DFT results

compound	space group	system	method	remark	result
Ca₂BiCl	R3̄m	gap: own, wavelength: 589, thickness: 500	r²SCAN+rVV10 with independent particles and r²SCAN+rVV10's gap, where absorption reaches 1 per μm	-	photon energy at which absorption reaches 1 per μm 1.04 eV
anti-PbCl2-type cesium selenide	-	-	an independent-particle absorption spectrum (r²SCAN+rVV10, shifted to HSE06's gap)	-	photon energy at which absorption reaches 1 per μm 3.28 eV; electronic permittivity by independent particles 4.04; Abbe number 11.4; spread of the onset of absorption between polarisations 0.18 eV; computed height of the onset of absorption above the band gap 0.37 eV
Rb2Ni3Se4	Fddd	gap: G0W0, wavelength: 589, thickness: 500	r²SCAN+rVV10 with independent particles and G0W0's gap, where absorption reaches 1 per μm	by direct transitions alone, 0.32 eV above the indirect gap	photon energy at which absorption reaches 1 per μm 1.60 eV
BaCdSbH	P3̄m1	-	r²SCAN with independent particles and r²SCAN's gap, where absorption reaches 1 per μm	-	photon energy at which absorption reaches 1 per μm 1.18 eV
pyrochlore cadmium pyroniobate	-	-	r²SCAN with independent particles and HSE06's gap, where absorption reaches 1 per μm	by direct transitions alone, 0.52 eV above the indirect gap	photon energy at which absorption reaches 1 per μm 4.08 eV
KCuZrSe3	Cmcm	-	r²SCAN+rVV10 with independent particles and HSE06's gap, where absorption reaches 1 per μm	-	photon energy at which absorption reaches 1 per μm 1.04 eV
NaMg₄AlP₄	C2/m	gap: HSE06, wavelength: 589, thickness: 500	r²SCAN with independent particles and HSE06's gap, where absorption reaches 1 per μm	1.05 eV above the gap	photon energy at which absorption reaches 1 per μm 3.08 eV
BaInGeH	P3m1	-	r²SCAN+rVV10 with independent particles and HSE06's gap, where absorption reaches 1 per μm	-	photon energy at which absorption reaches 1 per μm 0.89 eV
CaBe₂N₂	I4/mcm	-	r²SCAN with independent particles and HSE06's gap, where absorption reaches 1 per μm	by direct transitions alone, 0.82 eV above the indirect gap	photon energy at which absorption reaches 1 per μm 4.50 eV
tin sesquioxide	P2₁/c	-	r²SCAN with independent particles and HSE06's gap, where absorption reaches 1 per μm	by direct transitions alone, 0.23 eV above the indirect gap	photon energy at which absorption reaches 1 per μm 2.82 eV
CsKTe₃	Imm2	-	r²SCAN+rVV10 with independent particles and HSE06's gap, where absorption reaches 1 per μm	by direct transitions alone, 0.64 eV above the indirect gap	photon energy at which absorption reaches 1 per μm 1.93 eV
Hg₃As₂O₂F₈	P1̄	-	r²SCAN+rVV10 with independent particles and HSE06's gap, where absorption reaches 1 per μm	-	photon energy at which absorption reaches 1 per μm 0.90 eV
ThTeI2	C2/m	gap: HSE06, wavelength: 589, thickness: 500	r²SCAN+D4 with independent particles and HSE06's gap, where absorption reaches 1 per μm	by direct transitions alone, 0.68 eV above the indirect gap	photon energy at which absorption reaches 1 per μm 2.26 eV
Pd2SCl2	I41/amd	-	r²SCAN+rVV10 with independent particles and r²SCAN+rVV10's gap, where absorption reaches 1 per μm	by direct transitions alone, 0.29 eV above the indirect gap	photon energy at which absorption reaches 1 per μm 1.36 eV
Rb₂ZnO₂	Cmcm	gap: HSE06, wavelength: 589, thickness: 500	r²SCAN with independent particles and HSE06's gap, where absorption reaches 1 per μm	-	photon energy at which absorption reaches 1 per μm 2.36 eV
NaSbO2	C2/c	-	r²SCAN+rVV10 with independent particles and HSE06's gap, where absorption reaches 1 per μm	by direct transitions alone, 0.41 eV above the indirect gap	photon energy at which absorption reaches 1 per μm 2.59 eV